| formula | space group | method | highest LO frequency of the IR-active modes [1/cm] | measured |
|---|---|---|---|---|
| HfSnS3 | Pnma, orthorhombic | r²SCAN and r²SCAN+rVV10 | 337 | - |
| Ba3Si2As4 | C2/c, monoclinic | r²SCAN and r²SCAN+rVV10 | 447 | - |
| YSbO4 | P21/c, monoclinic | DFT-r2SCAN | 796 | - |
| Na2C3O2 | C2/c, monoclinic | DFT-r2SCAN | 2070 | - |
| CaAl6(SO4)4(OH)12 | R-3m | r²SCAN and r²SCAN+rVV10 | 3668 | - |
| SrEr2S4 | Pnma, orthorhombic | DFT-r2SCAN | 354 | - |
| NaInSe2 | R-3m, rhombohedral | DFT-r2SCAN | 223 | - |
| orthorhombic TlBr | - | r²SCAN and r²SCAN+rVV10 | 121 | TlBr (Pm-3m): zone-centre LO phonon = 101 cm⁻¹ (infrared reflectivity oscillator fit) |
| Rb2UO4 | I4/mmm, tetragonal | DFT-r2SCAN | 766 | - |
| Mg5Te4S | I-4m2, tetragonal | r²SCAN and r²SCAN+rVV10 | 336 | - |
| Zn2SiO4 | I-42m, tetragonal | DFT-r2SCAN | 1000 | - |
| ZnSe2O5 | Pbcn, orthorhombic | DFT-r2SCAN | 895 | - |
| K3(B12H12)Br | R-3m | DFT-r2SCAN | 2622 | - |
| CaLaMnNbO6 | Pc, monoclinic | r²SCAN+U and HSE06 | 727 | - |
| monoclinic Li2ZrO3 | - | DFT-r2SCAN | 809 | - |
| Zn4TeSe2S | I-42m, tetragonal | DFT-r2SCAN | 312 | - |
| ZnGeO3 | Amm2 | DFT-r2SCAN | 892 | - |
| Tl2Mn(H2P2O7)2·2H2O | P-1, triclinic | r²SCAN+U and HSE06 | 3441 | - |
| Ag2ZnI4 | Pmn21, orthorhombic | r²SCAN and r²SCAN+rVV10 | 187 | - |
| Sn2TeS6 | P-31m | r²SCAN and r²SCAN+rVV10 | 346 | - |
| pyrochlore FeF3 | - | r²SCAN+U and HSE06 | 630 | - |
| Ca2In2O5 | Ima2, orthorhombic | DFT-r2SCAN | 670 | - |
| Dy3NS3 | Pnma, orthorhombic | DFT-r2SCAN | 630 | - |
| SrCaP2 | P-62m, hexagonal | r²SCAN and r²SCAN+rVV10 | 307 | - |